Simulation summary

Hf2GaC (P63/mmc) / rev-vdW-DF2 / cell volume V (8 atoms): 129.2 Å³ / volume per atom: 16.15 Å³